Crystal, Symmetry, Case, Functional, Result
VMoZn4, F-43m, -, r2SCAN meta-GGA, E_above_hull 46 meV/atom; cohesive energy E_c 2.75 eV per atom; D(E_F) 0.38 per eV per atom; band value of the electronic specific heat coefficient 5.34 mJ/(mol K²); D_calc 8.14 g cm⁻³
potassium cadmium trichloride (KCdCl3), Pnma, -, r²SCAN+rVV10, constant-volume heat capacity at 50 K 48.5 J/(mol K); constant-volume heat capacity at 100 K 90.0 J/(mol K); constant-volume heat capacity at 200 K 114.0 J/(mol K); constant-volume heat capacity at 298 K 119.5 J/(mol K); constant-volume heat capacity at 600 K 123.5 J/(mol K); constant-volume heat capacity at 1000 K 124.0 J/(mol K)
Hf(CO3)2, Pa-3, -, "PET-MAD, harmonic, at constant volume, on a structure that the potential relaxed and DFT didn't", harmonic phonon heat capacity at 298 K calculated with a machine-learned potential 137.7 J/(mol K)
NiMn2O6, P-31m, -, r²SCAN+U, constant-volume heat capacity at 50 K 12.6 J/(mol K); constant-volume heat capacity at 100 K 53.1 J/(mol K); constant-volume heat capacity at 200 K 125.1 J/(mol K); constant-volume heat capacity at 298 K 165.6 J/(mol K); constant-volume heat capacity at 600 K 207.0 J/(mol K); constant-volume heat capacity at 1000 K 217.8 J/(mol K)
Mg2ScTaO6, R3, -, r2SCAN meta-GGA, lattice vibrational entropy at 50 K 6 J/(mol K); lattice vibrational entropy at 100 K 29 J/(mol K); lattice vibrational entropy at 200 K 98 J/(mol K); lattice vibrational entropy at 298 K 163 J/(mol K); lattice vibrational entropy at 600 K 311 J/(mol K); lattice vibrational entropy at 1000 K 432 J/(mol K)
TiTa2CN2, P-3m1, -, PBEsol+DMFT, electronic specific heat coefficient C_el/T 6.138 mJ/(mol K²)
Y3RuSn3, C2/m, -, r2SCAN meta-GGA, E_above_hull 24 meV/atom; cohesive energy E_c 4.79 eV per atom; D(E_F) 0.63 per eV per atom; band value of the electronic specific heat coefficient 10.43 mJ/(mol K²); D_calc 6.84 g cm⁻³; formation energy E_f calculated with spin–orbit coupling (SOC) -0.732 eV per atom
Cu5O8, F-43m, -, PBEsol+DMFT, electronic specific heat coefficient C_el/T 59.40 mJ/(mol K²)
Pd3Pt2Cu4, C2/m, -, r2SCAN meta-GGA, E_above_hull 20 meV/atom; cohesive energy E_c 4.48 eV per atom; D(E_F) 0.61 per eV per atom; band value of the electronic specific heat coefficient 12.87 mJ/(mol K²); D_calc 13.1 g cm⁻³; formation energy E_f calculated with spin–orbit coupling (SOC) -0.115 eV per atom
YSc2Rh3Ni6, C2/m, -, PBEsol+DMFT, electronic specific heat coefficient C_el/T 77.63 mJ/(mol K²)
Ti4C5, I4/m, -, PBEsol+DMFT, electronic specific heat coefficient C_el/T 7.974 mJ/(mol K²)
Ta2Hf3CrN6, C2/m, at the lattice parameters of Ta2W3CrN6, PBEsol+DMFT, electronic specific heat coefficient C_el/T 9.61 mJ/(mol K²)